First-principles data

HgCu<sub>2</sub>SiTe<sub>2</sub>Se<sub>2</sub> (space group C2, No. 5), nitrogen incorporated on the selenium sublattice / r2SCAN+rVV10 with HSE06 band edges / (-1/0) level relative to the valence band maximum 0.02 eV / (-1/0) level's depth below the conduction band minimum 0.81 eV
Rb3La2PuO6 (space group C2/m) / r2SCAN+U / ΔE<sub>hull</sub> 0.0 meV atom⁻¹ / crystallographic density D<sub>x</sub> 6.25 g/cm³
ScYN<sub>2</sub> (space group Pmmn, No. 59), +0.75% biaxial strain in the (001) plane / PBEsol / volume 12.9 A^3/atom
Sr2AgAu6Zn (space group C2/m) / r²SCAN / V<sub>zz</sub>(Sr) 0.76 ×10²¹ V/m² / η<sub>Q</sub>(Sr) 0.15 / magnitude of e²qQ/h at the Sr site 5.61 MHz / maximum strontium nuclear quadrupole resonance (NQR) frequency 0.933 MHz / V<sub>zz</sub>(Ag) -12.7 ×10²¹ V/m² / η<sub>Q</sub>(Ag) 0.46
Ti2PtGe2 (space group C2/m) / r²SCAN / ΔH<sub>f</sub> -0.67 eV per atom
C<sub>7</sub>H<sub>10</sub>N<sub>2</sub>O<sub>2</sub> (space group P-1, No. 2) / r2SCAN+rVV10 / minimum carbon–hydrogen bond distance d<sub>min</sub> 1.09 Å / minimum carbon–nitrogen bond distance d<sub>min</sub> 1.16 Å / minimum carbon–oxygen bond distance d<sub>min</sub> 1.22 Å / NN C–C separation 1.39 Å
PdSe<sub>6</sub>I<sub>2</sub> (space group P-1, No. 2), nanosheet, 2 layers / HSE06+D3 / cleavage energy 0.24 J m⁻²
ordered ScMg<sub>0.5</sub>Zn<sub>0.5</sub>Au<sub>2</sub> (space group R-3m, No. 166) / r²SCAN / color coordinate L* 78 / redness (a*) 8 / b* 15 / chroma C* 17
Ag3IrO4 (space group P4122) / r²SCAN / Néel transition temperature 260 K / mean-field transition temperature T<sub>MF</sub> 439 K / Curie–Weiss θ 238 K / width of the magnon spectrum 210 meV / maximum spin-wave velocity 28 km/s / magnon velocity (minimum) 20 km/s
PbSr<sub>5</sub>Se<sub>6</sub> (space group C2/m, No. 12) / r2SCAN+rVV10 / number of electrons in occupied 6s states per Pb atom 2.0 / centre of gravity of the occupied Pb 6s states with respect to the top of the valence band -6.49 eV / number of electrons in occupied 6p states per Pb atom 1.6 / number of electrons in occupied 4p states per Se atom 5.3 / centre of gravity of the occupied Se 4p states with respect to the top of the valence band -1.22 eV
CoZrSbO6 (space group P42nm), at 600 K / r2SCAN+U / κ<sub>L</sub> ∥ a (within one 100 nm grain) 3.6 W/m-K / intragranular κ<sub>lat</sub> along the b axis (grain size 100 nm) 3.6 W/m-K / κ<sub>L</sub> along c in a single 100 nm grain 3.4 W/m-K
KTeO<sub>2</sub>Br (space group P2<sub>1</sub>/m, No. 11) / r²SCAN / electron DOS mass m<sub>de</sub> 5.7 m₀ / effective density of states for electrons at T = 300 K 3.5e+20 cm⁻³ / E<sub>CB2</sub> − E<sub>CB1</sub> 0.59 eV / m<sub>h</sub> 2.2 m₀ / density of states effective mass of holes 5.3 m₀ / N<sub>v</sub> at 300 K 3.1e+20 cm⁻³
Ta2PdSe2S4 (space group C2/m) / r2SCAN+rVV10 / monolayer thickness between outermost atomic centers 3.63 Å / layer-to-layer distance in the crystal 5.98 Å / min. interlayer contact length 3.44 Å
AlB2-type thorium disilicide, (21-30)-oriented surface / r²SCAN / γ<sub>surf</sub> 0.98 J m⁻²
LiCaYBr6 (space group P-31c), Mg on Y's site, in the growth that favours it most / r2SCAN+rVV10 with HSE06 band edges (remark: further charges may be stable) / formation energy in the 0 charge state with the Fermi level at the valence band maximum 1.52 eV / formation energy in the -1 charge state with the Fermi level at the valence band maximum 3.00 eV
SnNiSr (space group C2/m, No. 12) / r²SCAN / minimum nickel–tin bond distance d<sub>min</sub> 2.51 Å / minimum strontium–nickel bond distance d<sub>min</sub> 2.91 Å